When hexagonal ThIrC₆ [P6/mmm] is calculated with r2SCAN+rVV10, the cell volume V (16 atoms) is 191.5 Å³ and the volume per atom is 11.97 Å³.
We ran r2SCAN+rVV10 on ThW2Si2C [P4/mmm] and found that its cell volume V (Z = 1) is 95.46 Å³.